DFT results

compound	symmetry	system	method	remark	result
Tl₂BiAsTe₄	P2/m	-	r2SCAN+rVV10	-	distance to the next valence band 0.58 eV
Hf₂Ti₃Rh	R3̄m	-	DFT-r2SCAN	-	bulk modulus 137 GPa
Ba₄Ga₂Te₂S₅	P4/mbm	-	r2SCAN with spin–orbit coupling	-	r2SCAN gap with the coupling 2.25 eV
TlAu(IO₃)₄	C2	-	DFT-r2SCAN	-	hole mass (at 6° from [101]) 1.1 m_e; hole mass (at 22° from [10−1]) 2.2 m_e; hole mass (along b) 7.4 m_e
Co₅Ir₃	C2/c	-	DFT-r2SCAN	metallic, and in good metals electrons carry most of the heat	bulk over shear modulus 2.23; longitudinal sound speed 5.28 km/s; transverse sound speed 2.79 km/s; mean sound speed 3.12 km/s; Debye temperature 403 K; minimum lattice thermal conductivity 1.1 W/(m K)
CsSnI3	P4/mbm	-	r2SCAN+rVV10 and r2SCAN	-	strongest infrared line 50 cm-1; strongest infrared line's intensity 400 km/mol; total infrared intensity 1495 km/mol; highest polar longitudinal frequency 134 cm-1
Cs₂NpO₄	I4/mmm	-	r2SCAN+rVV10	-	bulk modulus 55 GPa
Y₃NiZn₃Ge₂	P6̄2m	(101̄0) surface, Y-terminated, with Ge beneath	DFT-r2SCAN	-	tensile surface stress averaged over directions 1.1 N/m